formula	space group	method	predicted Ce³⁺ 5d level position below the host CBM [eV]
NaBa2La(CN2)4	P422	PBEsol, at the ground state's structure	0.13
monoclinic vaterite (CaCO3)	C2/c	PBEsol, at the ground state's structure	1.71
RbLuO2	R-3m	PBEsol, at the ground state's structure	0.44
Sr3(BO3)2	R-3c	r2SCAN+U, at the ground state's structure	1.04
BaSrSF2	Amm2	r2SCAN+U, at the ground state's structure	0.64